First-principles data

crystal & symmetry & functional & remark & result & lab value \\
\hline
tetragonal PtCa$_2$LaBa & P4/mmm, No. 123 & DFT (PBEsol) & - & density 4.906 g/cm³; mean distance to the nearest neighbour 3.075 Å; lattice constant a 5.788 Å; lattice constant c 5.571 Å; mean distance from the La site to its 2 nearest neighbours 2.785 Å & - \\
SnV$_2$C MAX phase & - & r2SCAN meta-GGA & - & density 7.14 g/cm³; energy above competing phases 44 meV/atom; cohesive energy 5.44 eV/atom; states at Fermi level 0.56 per eV per atom & - \\
cubic RbLiTe & F-43m, No. 216 & HSE06 hybrid DFT & - & density 3.061 g/cm³; mean distance to the nearest neighbour 3.384 Å; lattice constant a 7.815 Å; mean distance from the Li site to its 4 nearest neighbours 3.384 Å & - \\
Co2B & P6222 & r2SCAN meta-GGA & - & density 8.29 g/cm³; energy above competing phases 9 meV/atom; cohesive energy 5.40 eV/atom; states at Fermi level 0.71 per eV per atom & Co2B (I4/mcm): density = 8100 kg/m³ \\
arsenopyrite-type OsAsS & - & r2SCAN meta-GGA & - & density 10.03 g/cm³; energy above competing phases -50 meV/atom; cohesive energy 5.09 eV/atom & density = 10.03 g/cm³ (arsenopyrite type, 298 K, X-ray density) \\
orthorhombic ordered Hg$_{0.5}$Cd$_{0.5}$Te & Pbam, No. 55 & r2SCAN meta-GGA & - & density 6.72 g/cm³; energy above competing phases 23 meV/atom; cohesive energy 1.88 eV/atom & - \\
a-Ge$_{28}$Sb$_{16}$Te$_{29}$Se$_{27}$ & - & r2SCAN+rVV10 & a learned potential made the glass & density 5.25 g/cm³ & - \\
BaSr2Pt3H12 & C2/c & r2SCAN+rVV10 & - & density 6.66 g/cm³; energy above competing phases 5 meV/atom; cohesive energy 3.54 eV/atom & - \\
trigonal ordered Zr$_{0.25}$Ti$_{0.75}$Mn$_2$ & P3m1, No. 156 & r2SCAN meta-GGA & - & density 6.29 g/cm³; cohesive energy 3.93 eV/atom; states at Fermi level 0.55 per eV per atom & - \\
In4AlSb5 & R3m & HSE06 hybrid DFT & - & density 5.368 g/cm³; mean distance to the nearest neighbour 2.781 Å; lattice constant a 4.577 Å; lattice constant c 56.02 Å; mean distance from the Sb site to its 4 nearest neighbours 2.803 Å & - \\
orthorhombic PtTe$_5$ & Cmmm, No. 65 & r2SCAN+rVV10 & elastically unstable & density 7.70 g/cm³ & - \\
rhombohedral Sn$_2$VS$_3$Se$_3$ & R3, No. 146 & r2SCAN+D3(BJ) & - & density 4.971 g/cm³; mean distance to the nearest neighbour 2.473 Å; lattice constant a 6.408 Å; lattice constant c 17.51 Å; mean distance from the V site to its 3 nearest neighbours 2.263 Å & - \\
tetragonal Sn$_2$Mg$_6$La & P4/mmm, No. 123 & r2SCAN meta-GGA & - & density 3.87 g/cm³; energy above competing phases 48 meV/atom; cohesive energy 2.59 eV/atom; states at Fermi level 0.35 per eV per atom & - \\
amorphous Zn78In14Sn8 oxide & - & r2SCAN+rVV10 & a learned potential made the glass & density 5.90 g/cm³ & - \\
Pd$_{81}$Si$_{14}$Cu$_5$ metallic glass & - & r2SCAN meta-GGA & a learned potential made the glass & density 10.5 g/cm³ & - \\
monoclinic TiScMnO$_5$ & P2$_1$/m, No. 11 & r2SCAN+U & - & density 3.92 g/cm³; energy above competing phases 24 meV/atom & - \\
MgGeP2 & I-42d & r2SCAN+rVV10 & - & density 3.01 g/cm³; energy above competing phases 11 meV/atom; cohesive energy 3.63 eV/atom & MgGeP2 (sphalerite, F-43m): density = 2.92 g/cm³ (298 K, X-ray) \\
trigonal Sc$_3$Rb$_4$Sb$_3$Se$_8$ & P-3m1, No. 164 & r2SCAN+rVV10 & - & density 4.81 g/cm³; energy above competing phases 54 meV/atom; cohesive energy 3.91 eV/atom & - \\
monoclinic ordered Zr$_{0.5}$Ti$_{0.5}$O$_2$ & P2/c, No. 13 & r2SCAN meta-GGA & - & density 4.37 g/cm³; energy above competing phases 50 meV/atom; cohesive energy 7.11 eV/atom & Zr0.5Ti0.5O2 (orthorhombic, Pbcn): density = 5.06 g/cm³ \\
tetragonal SnHfO$_4$ & P-42$_1$m, No. 113 & r2SCAN meta-GGA & - & density 8.09 g/cm³; energy above competing phases 50 meV/atom; cohesive energy 6.28 eV/atom & - \\
Ni2C & P-3m1 & r2SCAN meta-GGA & - & density 7.19 g/cm³; energy above competing phases 28 meV/atom; cohesive energy 5.61 eV/atom; states at Fermi level 0.76 per eV per atom & - \\
tetragonal Pt$_8$Ti & I4/mmm, No. 139 & r2SCAN meta-GGA & - & density 19.59 g/cm³; energy above competing phases -38 meV/atom; cohesive energy 6.06 eV/atom; states at Fermi level 0.97 per eV per atom & - \\
cubic Be$_5$Ni & F-43m, No. 216 & r2SCAN meta-GGA & - & density 3.57 g/cm³; energy above competing phases -8 meV/atom; cohesive energy 4.19 eV/atom; states at Fermi level 0.17 per eV per atom & - \\
orthorhombic Zn$_5$Pd$_6$Mn & Cmmm, No. 65 & r2SCAN meta-GGA & - & density 10.02 g/cm³; energy above competing phases 7 meV/atom; cohesive energy 3.51 eV/atom; states at Fermi level 0.20 per eV per atom & - \\